## La2C2P4ClF in Pm, monoclinic
HISS+SOC results
cell volume: 220.0 Å³
number of atoms in the cell: 10

## NaSnN in P63mc, hexagonal
PET-OMat-S+D3(BJ) (machine-learned potential) results
cell volume (Z = 2): 103.7 Å³

## TaCo in Cmcm, orthorhombic
MACE-MPA-0 (machine-learned potential) results
cell volume (8 atoms): 113.9 Å³

## Y3MoRu4 in P4/mmm, tetragonal
DFT (r2SCAN) results
cell volume: 145.8 Å³
number of formula units Z: 1